When Ca2ZnTe3 [P6322, no. 182] is calculated with HSE12, the conduction-band effective mass is 0.06 m0.
When ScInCrF6 [C2, no. 5] is calculated with PBEsol+U (remark: doubtful), the conduction-band effective mass is 3.73 m0.
When SrAuO2 [C2/m] (-0.5% uniaxial strain along [010]) is calculated with PBEsol, the conduction-band effective mass is 0.49 m0.
When LuIn3GaN5 [R3m] is calculated with PBEsol (remark: doubtful: the gap is so narrow that the bands may be inverted), the conduction-band effective mass is 0.07 m0.
When Rb2PaPo3 [C2/m, no. 12] is calculated with r2SCAN+rVV10, the conduction-band effective mass is 22.00 m0.
When Ca3Y3N5 [P-1] is calculated with r2SCAN, the conduction-band effective mass is 0.36 m0.
We ran r2SCAN+rVV10 on C14H26Cu2N4O10 [P-1, no. 2] and found that its conduction-band effective mass is 10.00 m0.
We ran r2SCAN on BiRhTeO6 [P-31c] and found that its conduction-band effective mass is 0.70 m0.